DFT results

Calculations on Zr2I3Br3 (P-62m, No. 189) with r2SCAN+rVV10 yield a unit-cell volume of 282.9 Å³ and a number of formula units Z of 1.
With PET-MAD-S 1.6 (machine-learned potential), we obtain for HfO2 (Pca21) a unit-cell volume of 133.7 Å³ and a number of formula units Z of 4.
With r2SCAN+U+rVV10, we obtain for MnHfBr6 (P-31c) a unit-cell volume (Z = 2) of 476.0 Å³.
With MACE-MPA-0 (machine-learned potential), we obtain for LaTaO4 (lanthanum tantalate) (P2/c, No. 13) a unit-cell volume (12 atoms) of 168.9 Å³.
Calculations on Ta2Co9Ni (P4/mmm, No. 123) with SevenNet-0 (machine-learned potential) yield a unit-cell volume (Z = 1) of 140.2 Å³.
With DFT (r2SCAN), we obtain for TiGa2 (I41/amd) a unit-cell volume (24 atoms) of 369.4 Å³.
Calculations on ordered InP0.125As0.75Sb0.125 (R3m, No. 160) with DFT-PBEsol yield a unit-cell volume (hexagonal axes, 48 atoms) of 1373 Å³.
With PET-OMAD-S (machine-learned potential), we obtain for CrB4 (chromium tetraboride) (Immm, No. 71) a unit-cell volume of 72.92 Å³ and a number of atoms in the cell of 10.
Calculations on Rh2Al3 (I4/mmm) with mBEEF yield a unit-cell volume (Z = 2) of 135.4 Å³.
With DFT-PBEsol, we obtain for trigonal magnesium arsenide a unit-cell volume of 105.1 Å³ and a number of atoms in the cell of 5.
Calculations on Zr2FeNi3 (R-3m) with optB88-vdW yield a unit-cell volume (hexagonal axes) of 249.9 Å³ and a number of atoms in the cell of 18.
With r2SCAN+rVV10, we obtain for LiRhCuSb (F-43m, No. 216) a unit-cell volume (16 atoms) of 232.0 Å³.
Calculations on Cu2ZnTiS4 (I-42m, No. 121) with hybrid DFT (HSE06) yield a unit-cell volume (Z = 2) of 307.5 Å³.
With r2SCAN+rVV10, we obtain for RbHTe (P4/nmm) a unit-cell volume of 185.8 Å³, a number of formula units Z of 2 and a volume per atom of 30.97 Å³.
Calculations on Cr3Ru (P4/mmm, No. 123) with DFT (r2SCAN) yield a unit-cell volume of 51.84 Å³ and a number of atoms in the cell of 4.
With DFT-PBEsol, we obtain for SrH2 (strontium hydride) (Fm-3m, No. 225) a unit-cell volume (12 atoms) of 195.0 Å³.
Calculations on RbAg5Se3 (P4/nbm, No. 125) with r2SCAN+rVV10 yield a unit-cell volume of 400.3 Å³ and a number of atoms in the cell of 18.
With DFT-PBE, we obtain for SrCaTi2O6 (P4/mmm) a unit-cell volume (10 atoms) of 119.9 Å³ and a volume per atom of 11.99 Å³.
Calculations on KBa11Ru3OsH24O3F (Pm, No. 6) with DFT (r2SCAN) yield a unit-cell volume (Z = 1) of 640.6 Å³.
With SCAN, we obtain for Sr4MoWCr2O12 (I4/mmm, No. 139) (remark: not the ground state; doubtful) a unit-cell volume of 485.7 Å³ and a number of formula units Z of 2.
Calculations on N3S3Cl3 (P21/m) with r2SCAN+D4 yield a unit-cell volume of 371.0 Å³, a number of atoms in the cell of 18 and a volume per atom of 20.61 Å³.
Calculations on FeIn2Si (Cmcm) with DFT (r2SCAN) yield a unit-cell volume (16 atoms) of 331.2 Å³ and a volume per atom of 20.70 Å³.
Calculations on Sr2VPtO6 (P4/mmm, No. 123) with PET-OMat-S (machine-learned potential) yield a unit-cell volume (10 atoms) of 125.7 Å³.
With r2SCAN-L, we obtain for ordered CdSnP1.5Sb0.5 (C2, No. 5) a unit-cell volume (16 atoms) of 444.1 Å³ and a volume per atom of 27.75 Å³.
Calculations on ZrRhGa (P63/mmc, No. 194) with HISS yield a unit-cell volume (Z = 2) of 99.38 Å³.
With PET-OMat-S+D3(BJ) (machine-learned potential), we obtain for HgIn4As4Se (R3m) a unit-cell volume (hexagonal axes) of 863.5 Å³, a number of atoms in the cell of 30 and a volume per atom of 28.78 Å³.
With r2SCAN+U, we obtain for Na4Cr3F12 (P42/n, No. 86) a unit-cell volume of 478.8 Å³ and a number of atoms in the cell of 38.
With PET-MAD-S 1.6 (machine-learned potential), we obtain for HfWO5 (Pc, No. 7) a unit-cell volume of 190.9 Å³ and a number of formula units Z of 2.
With r2SCAN+U, we obtain for LiVO3 (lithium metavanadate) (C2/c, No. 15) a unit-cell volume (Z = 8) of 515.2 Å³.
Calculations on Ti2Rh (Fd-3m) with PET-OMat-S (machine-learned potential) yield a unit-cell volume (Z = 8) of 368.4 Å³.
Calculations on Zn4SeSPo2 (I-4) with DFT (r2SCAN) yield a unit-cell volume (16 atoms) of 413.8 Å³.
Calculations on AuIrTe4 (P-3m1) with r2SCAN+D4 yield a unit-cell volume of 149.9 Å³ and a number of formula units Z of 1.